Simulation summary

When Cd<sub>4</sub>HgO<sub>5</sub>(110) surface (space group I4/m) (outermost layer HgO, subsurface CdO) is calculated with r2SCAN, the WF is 5.2 eV.

When the (100) surface of YCo2BGe (space group I4mm) (7.4 Å film) is calculated with HSE06, the WF is 3.7 eV.

We ran r2SCAN on the (100) surface of TmNiGa (space group Pnma) (ending in Tm over Ga) and found that its WF is 2.9 eV.

When GePdU(101) surface (space group Pnma) (outermost layer PdGe, subsurface U<sub>2</sub>PdGe) is calculated with r2SCAN, the WF is 4.0 eV.